Computed values

SbRhF6 in R-3 by G0W0+BSE -> photon energy of the first optically allowed exciton resonance 3.099 eV
CaIrO3-type sodium zinc fluoride by r²SCAN -> elastic stiffness constant C11 156 GPa, elastic stiffness constant C12 43.3 GPa, elastic stiffness constant C13 35.7 GPa, elastic stiffness constant C22 98.0 GPa, elastic stiffness constant C23 55.5 GPa, elastic stiffness constant C33 147 GPa
HfAgIn2 in P4/mmm by r²SCAN -> principal EFG component V_zz at the Hf site 0.60 ×10²¹ V/m², electric field gradient asymmetry η at the hafnium nucleus 0.00, Hf quadrupolar coupling constant C_Q (absolute value) 48.9 MHz, Hf NQR frequency ν_NQR (highest line) 10.5 MHz, principal EFG component V_zz at the Ag site 5.80 ×10²¹ V/m², electric field gradient asymmetry η at the silver nucleus 0.00
SiSe2 in I-42d, interstitial Se by r2SCAN+rVV10 with HSE06 band edges (remark: further charges may be stable) -> unpaired electron count at charge +2 0.00, unpaired electron count at charge +1 1, unpaired electron count at charge 0 0.00, unpaired electron count at charge -2 0.00